First-principles data

| crystal | space group | theory | result |
|---|---|---|---|
| KLiBeF4 | P63 | r2SCAN | electron mass (in the ab plane) 0.66 m_e; electron mass (along c) 0.69 m_e |
| As5Cs2Ga3O18 | C2/c, No. 15 | r2SCAN | electron mass (at 5° from c) 0.41 m_e; electron mass (across that direction) 0.53 m_e |
| KNpRb2Se4 | P2/m, No. 10 | r2SCAN+rVV10 | electron mass (along b) 1.6 m_e; electron mass (along [10−1]) 3.2 m_e |
| Br6NaRb2Tl3 | C2/m, No. 12 | r2SCAN+rVV10 | electron mass (at 3° from a) 0.38 m_e; electron mass (along b) 0.40 m_e; electron mass (at 3° from the normal to the ab plane) 0.68 m_e |
| C14H16Cl2PtS2 | P-1, No. 2 | r2SCAN+rVV10 | electron mass (at 22° from the normal to the bc plane) 1.9 m_e; electron mass (at 10° from [01−1]) 2.8 m_e; electron mass (at 8° from [111]) 17 m_e |
| TlLaW2O8 | C2/m | r2SCAN | electron mass (normal to the ab plane) 3.5 m_e; electron mass (along a) 7.9 m_e; electron mass (along b) 9.6 m_e |
| Fr2Rb5O2Br3 | I4/mmm | r2SCAN+rVV10 | electron mass (in the ab plane) 0.35 m_e; electron mass (along c) 0.38 m_e |
| Ba2Br6V | P21/c, No. 14 | r2SCAN+U+rVV10 | electron mass (along b) 5.0 m_e; electron mass (along a) 31 m_e |
| C11H13NO | P21 | r2SCAN+rVV10 | electron mass (along b) 1.1 m_e; electron mass (at 18° from [101]) 2.3 m_e; electron mass (at 11° from [10−1]) 11 m_e |
| ScIn2CrO6 | R3 | r2SCAN+U | electron mass (in the ab plane) 0.41 m_e; electron mass (along c) 0.42 m_e |
| Cd2HgNpO6 | R3, No. 146 | r2SCAN | electron mass (in the ab plane) 1.9 m_e; electron mass (along c) 2.4 m_e |
| AcLiO8S2 | P-3m1, No. 164 | r2SCAN | electron mass (in the ab plane) 0.58 m_e; electron mass (along c) 1.0 m_e |
| LiNpRb2S4 | P2/m, No. 10 | r2SCAN+rVV10 | electron mass (along b) 4.2 m_e; electron mass (along c) 17 m_e |
| CuFe2O4 | P4122, No. 91 | r2SCAN+U | electron mass (in the ab plane) 1.0 m_e; electron mass (along c) 2.0 m_e |
| N2OSr3Zn | P4/mmm, No. 123 | r2SCAN | electron mass (in the ab plane) 1.2 m_e; electron mass (along c) 1.0 m_e |
| Al7Bi4CrO18 | P2, No. 3 | r2SCAN+U | electron mass (along b) 0.49 m_e; electron mass (at 4° from a) 0.51 m_e; electron mass (at 4° from the normal to the ab plane) 1.1 m_e |
| Li3Mg2O6Sb | C2/m, No. 12 | r2SCAN | electron mass (normal to the bc plane) 0.51 m_e; electron mass (along b) 0.52 m_e; electron mass (along c) 0.68 m_e |
| C8H8HgN4S2 | Fdd2 | r2SCAN+rVV10 | electron mass (along a) 0.84 m_e; electron mass (along c) 15 m_e; electron mass (along b) 16 m_e |
| BaCaAsF | P4/nmm | r2SCAN+rVV10 | electron mass (in the ab plane) 1.1 m_e; electron mass (along c) 0.78 m_e |